Computed values

XeC2O4F2 (space group C2/m)
functional: SCAN+rVV10
conventional cell volume (Z = 2): 288.9 Å³

BaScZn (space group P4/mmm)
functional: GGA-PBEsol
unit cell volume (6 atoms): 166.5 Å³

Ga₃(SeO₄)₂F₅ (space group C2/c)
functional: HSE
unit cell volume (Z = 4): 936.7 Å³

MgY₂ScN (space group P4/mmm)
functional: r²SCAN
unit-cell volume (5 atoms): 107.9 Å³

CaAu₂Sb (space group Fm3̄m)
functional: r²SCAN
conventional cell volume (16 atoms): 351.0 Å³

GeSb₂Te₄ (space group R3̄m)
functional: DFT-LDA
volume of the conventional unit cell (hexagonal axes): 603.9 Å³
number of atoms in the cell: 21

TiWNbC₃ (space group P3m1)
functional: optB88-vdW
volume of the conventional unit cell (6 atoms): 64.34 Å³

SrHf12C3N12 (space group C2/m)
functional: r²SCAN
unit cell volume: 771.1 Å³
number of atoms in the cell: 56
volume per atom: 13.77 Å³

SiF₄ (space group I4̄3m)
functional: rVV10
remark: doubtful: two programs disagree under rVV10
cell volume (Z = 2): 150.4 Å³

KAlSTe (space group Pmm2)
functional: r²SCAN
unit cell volume: 128.7 Å³
number of formula units Z: 1

CaAuZn₂Ga (space group Fmm2)
functional: HSE
unit-cell volume: 401.8 Å³
number of atoms in the cell: 20
volume per atom: 20.09 Å³

Cs₃NaHf₂O₆ (space group Ima2)
functional: r²SCAN
unit cell volume: 1000 Å³
number of formula units Z: 4
volume per atom: 20.84 Å³

MgZn2HgSe4 (space group Pmm2)
functional: MACE-MPA-0 (machine-learned potential)
volume of the unit cell: 210.0 Å³
number of atoms in the cell: 8

AlB2P2Sb (space group P3m1)
functional: SevenNet-l3i5 (machine-learned potential)
volume of the unit cell: 97.84 Å³
number of atoms in the cell: 6

CaC6 (space group R-3m)
functional: vdW-DF3-opt1
conventional cell volume (hexagonal axes): 216.1 Å³
number of formula units Z: 3

HgBrCl (space group Pnma)
functional: rev-vdW-DF2
unit cell volume: 357.6 Å³
number of atoms in the cell: 12

MgMn2N3 (space group P3112)
functional: r²SCAN
cell volume: 164.2 Å³
number of atoms in the cell: 18

zinc-blende BP
functional: PET-OMat-S (machine-learned potential)
conventional cell volume: 93.93 Å³
number of atoms in the cell: 8
volume per atom: 11.74 Å³

Pt₂Ni₂CuRu₃ (space group Fmmm)
functional: r²SCAN
cell volume: 418.2 Å³
number of formula units Z: 4
volume per atom: 13.07 Å³

Nb3FeCu (space group Fmmm)
functional: GGA-PBEsol
unit cell volume (Z = 8): 620.0 Å³

SnSb3As (space group Cc)
functional: r2SCAN+rVV10
unit cell volume (20 atoms): 619.2 Å³
volume per atom: 30.96 Å³

CaZrAs₂ (space group R3̄m)
functional: GGA-PBE
unit-cell volume (hexagonal axes): 277.9 Å³
number of formula units Z: 3

Sr₃CaHf₄O₁₂ (space group P4/mmm)
functional: HSE
unit cell volume: 277.8 Å³
number of formula units Z: 1
volume per atom: 13.89 Å³

zinc-blende BeSe (space group F-43m)
functional: GGA-PBEsol
unit-cell volume: 135.4 Å³
number of formula units Z: 4

Rb₃KBr₄ (space group Pm3̄m)
functional: r²SCAN
volume of the unit cell: 322.5 Å³
number of formula units Z: 1
volume per atom: 40.31 Å³

HfGa₄ (space group I4/mmm)
functional: GGA-PBE
unit-cell volume: 357.2 Å³
number of formula units Z: 4

Zr₄I₈Br₃Cl (space group Cm)
functional: HSE06+D3
unit-cell volume: 1239 Å³
number of formula units Z: 2

Al₆MoO₁₂ (space group R3̄)
functional: r²SCAN
conventional cell volume (hexagonal axes): 513.7 Å³
number of formula units Z: 3

InGaV₂O₈ (space group C2/m)
functional: N12
unit cell volume: 300.9 Å³
number of atoms in the cell: 24

PdIrGeSi (space group Cmmm)
functional: optPBE-vdW
volume of the unit cell: 247.2 Å³
number of atoms in the cell: 16

cubic BaSnO₃
functional: PET-MAD-S 1.6 (machine-learned potential)
cell volume: 70.48 Å³
number of formula units Z: 1

MgAuPdZn (space group F4̄3m)
functional: WC
conventional cell volume (Z = 4): 245.6 Å³
volume per atom: 15.35 Å³